| Compound | Space group | Functional | Free-carrier plasma frequency [eV] | r.m.s. Fermi speed [×10⁵ m/s] | Resistivity–mean free path product (ρλ) [×10⁻¹⁶ Ω m²] | Minimum plasma frequency [eV] | Plasma frequency along the direction where it is highest [eV] | ρλ product along the best axis [×10⁻¹⁶ Ω m²] |
|---|---|---|---|---|---|---|---|---|
| Ti4MnRh5 | P4/mmm | DFT (r2SCAN) | 4.26 | 3.48 | 9.83 | 2.17 | 4.98 | 7.19 |